When $\mathrm{Bi_{Te}}$ in MoHfS$_2$Te$_2$ in P$\bar{6}$m2 (12.5% Bi doping) is calculated with rev-vdW-DF2, the DOS within ~0.4 eV of E$_F$ is 0.467 states/eV per atom.
When NiLaCa$_2$ in Cmcm is calculated with r2SCAN, the shortest La–Ni distance is 2.62 Å and the shortest Ca–Ni distance is 3.05 Å.
When ThAg$_2$Rb$_2$O$_4$ in C2/m is calculated with PBEsol, the orientationally averaged effective hole mass (harmonic average) is 1.694 m₀, the G$_H$ is 19.11 GPa, the E$_{Hill}$ is 51.25 GPa, the ν$_{VRH}$ is 0.341 and the longitudinal wave velocity of the polycrystalline aggregate is 3.465 km/s.
When AlRu$_2$Y$_6$ in Immm is calculated with r2SCAN, the (ρλ)_max (worst transport axis) is 41.1 ×10⁻¹⁶ Ω m².
When CaLa2Sn9 in P4/mmm is calculated with r2SCAN, the imaginary part of the dielectric constant due to interband transitions at 3 eV is 10 and the imaginary part of the dielectric constant due to interband transitions at 5 eV is 5.9.
When NbScB$_4$ in P6/mmm is calculated with phonons alone in r²SCAN, at 300 K, the r2SCAN electron mean free path at 300 K is 25.3 nm.
When the (010) surface of CoP2 in P21/c (ending in P over Co) is calculated with r2SCAN, the surface energy is 1.79 J/m^2.
We ran r2SCAN on AlPtO$_4$ in I4$_1$md (absolute temperature 600 K) and found that its frequency at which the normalised accumulated lattice thermal conductivity for 100 nm crystallites reaches 50% is 114 1/cm and its frequency at which the normalised accumulated lattice thermal conductivity for 100 nm crystallites reaches 90% is 256 1/cm.
We ran r²SCAN+rVV10 on C$_{14}$H$_{16}$N$_2$O$_5$S in P$\bar{1}$ and found that its E above hull is 204 meV/atom, its cohesive energy is 4.84 eV per atom and its ρ is 1.51 g/cc.
We ran r2SCAN on Ni$_4$YP$_2$ in P4$_2$/mnm and found that its dimensionless electron–phonon coupling (EPC) strength λ is 0.31, its share of the total EPC constant due to the three lowest-frequency phonon branches is 11 %, its critical temperature for superconductivity is 0.00 K, its anisotropic superconducting transition temperature is 0.00 K, its electronic heat capacity coefficient renormalised by electron-phonon coupling is 15 mJ/(K² mol of formula units) and its D(E$_F$) including both spins is 0.70 per eV per atom.
When hole-type charge carriers in PbZnCa in P6$_3$mc is calculated with r²SCAN+SOC (remark: The undoped crystal's own electrons and holes change the coefficient by 10 μV/K or more up to 10²⁰ per cm³ at 300 K, up to 10²⁰ at 600 K and up to 10²¹ at 900 K, and the second set's often at heavier doping and lower temperature too. Those values, of which some even have their sign reversed, hang on the overlap, and on giving electrons and holes the same relaxation time. r2SCAN can close a real gap. HSE06 gives these bands no gap), the Seebeck coefficient α for a doping density of 1e+18/cm³ at 900 K is -66 uV/K, the Seebeck coefficient α for a doping density of 1e+19/cm³ at 900 K is -66 uV/K, the Seebeck coefficient α for a doping density of 1e+20/cm³ at 900 K is -60 uV/K and the Seebeck coefficient α for a doping density of 1e+21/cm³ at 900 K is 34 uV/K.
We ran PBEsol on GeSi$_3$ in P$\bar{4}$m2 (P = 6 GPa) and found that its frequency of the lowest Γ-point optical mode (negative values denote imaginary frequencies) is 91.55 1/cm.
We ran r2SCAN on Sn$_3$Ni$_3$Mg in R$\bar{3}$ and found that its Ni-3d N(E$_F$) per eV per Ni atom is 0.35, its Sn-5s N(E$_F$) per eV per Sn atom is 0.038 and its Sn-5p N(E$_F$) per eV per Sn atom is 0.28.
We ran r²SCAN+rVV10 on the Ba$_2$TeF$_2$ (0 0 1) surface in I4/mmm (terminated by half a plane of Te over Ba, from the bulk band edges) and found that its surface EA is 3.28 eV.
When YZr2Zn in P4mm is calculated with r2SCAN, the ΔH$_f$ is -0.11 eV per atom.
We ran PBEsol on TiTaRe2 in R-3m and found that its average volume per atom is 15.4 A^3/atom.
We ran r2SCAN on Ga$_2$Ca$_2$O$_5$ in Ima2 and found that its E above hull is 9 meV/atom, its cohesive energy is 5.30 eV per atom and its ρ is 4.58 g/cc.
We ran PET-OMat-S (machine-learned potential) on NiSc$_2$As in Amm2 (-2% (001) biaxial strain) and found that its frequency of the lowest Γ-point optical mode (negative values denote imaginary frequencies) is 129.9 1/cm.
We ran r2SCAN on AgRuY$_4$ in F$\bar{4}$3m and found that its unscreened Drude ħω_p is 1.29 eV, its lowest plasmon excitation energy is 11.71 eV, its solar absorptance at zero transmittance is 42 %, its T$_{vis}$ of a 10 nm film is 18 % and its mean imaginary dielectric constant ε₂ due to interband transitions at wavelengths of 800 to 2500 nm is 35.
We ran r²SCAN+SOC on electron carriers in BaP$_2$O$_6$ in P2$_1$2$_1$2$_1$ and found that its Seebeck coefficient α for a doping density of 1e+18/cm³ at 900 K is -546 uV/K, its Seebeck coefficient α for a doping density of 1e+19/cm³ at 900 K is -349 uV/K and its Seebeck coefficient α for a doping density of 1e+20/cm³ at 900 K is -164 uV/K.
We ran r2SCAN on the $\mathrm{Sn_{Hf}}$–$\mathrm{F_{O}}$ pair in monoclinic HfO$_2$ in P2$_1$/c and found that its transition level (+1/−1) above E$_v$ is 3.42 eV.
We ran r²SCAN+SOC on In$_2$AsP in P$\bar{4}$m2 (remark: The undoped crystal's own electrons and holes change the coefficient by 10 μV/K or more up to 10¹⁸ per cm³ at 600 K and up to 10¹⁹ at 900 K, and the second set's often at heavier doping and lower temperature too. Those values hang on the gap, and on giving electrons and holes the same relaxation time. r2SCAN usually makes a gap too narrow. HSE06 gives these bands a gap of 0.81 eV) and found that its Seebeck coefficient α at 300 K without doping is -720 uV/K, its Seebeck coefficient α at 600 K without doping is -337 uV/K and its Seebeck coefficient α at 900 K without doping is -210 uV/K.
When antiperovskite TlCa$_3$N is calculated with r2SCAN, the wavelength of the dip in reflectivity is 440 nm and the reflectivity at the bottom of the spectral dip is 16 %.
We ran r2SCAN on W$_2$AcTmN$_6$ in C2/c and found that its mean ε$_∞$ is 6.40, its average total dielectric constant (electronic + ionic) is 15.8, its average polar optical phonon energy ħω_po is 54 meV and its average phonon energy is 47 meV.
When cubic SrTl(110) on a cubic Cu$_3$TaSe$_4$(110) substrate is calculated with r²SCAN+rVV10, the shortest interfacial contact distance is 2.63 Å and the interface dipole potential step ΔV is -0.22 eV.
We ran r2SCAN on $\mathrm{I_{Cl}}$ in Tl$_3$ClBr$_2$ in C2/m (1 in every 5 substituted) and found that its calculated largest eigenvalue gap in the neighborhood of the Fermi level is 2.531 eV and its calculated E$_{LUMO}$ − E$_{HOMO}$ is 2.531 eV.
When Nb$_4$ZnSe$_8$ in P6$_3$/mmc is calculated with r2SCAN, the average volume per atom is 21.2 A^3/atom.
When MgCd7Te8 in F-43m (at 300 K) is calculated with r²SCAN+rVV10, the median mean free path of heat-carrying phonons is 150 nm, the median v$_g$ of heat-carrying phonons is 1.5 km/s and the median relaxation time of heat-carrying phonons is 120 ps.
When Sr$_3$Cs$_2$I$_8$ in C2/m is calculated with r²SCAN+rVV10, the electron effective mass along b is 0.34 m₀, the out-of-plane (⊥ ab) electron effective mass m* is 0.48 m₀ and the electron effective mass along [100] is 0.52 m₀.
When Mg$_2$SrP$_2$ in P$\bar{3}$m1 is calculated with r²SCANh, the average volume per atom is 23.2 A^3/atom.
When AlScSiO$_5$ in P$\bar{1}$ is calculated with r2SCAN, the average volume per atom is 11.4 A^3/atom.
When K2MnSe2 in Ibam is calculated with r²SCAN+rVV10, the F$_{vib}$(50 K) is 22 meV/atom, the F$_{vib}$(100 K) is 16 meV/atom, the F$_{vib}$(200 K) is -9 meV/atom, the F$_{vib}$(298 K) is -46 meV/atom, the F$_{vib}$(600 K) is -203 meV/atom and the F$_{vib}$(1000 K) is -471 meV/atom.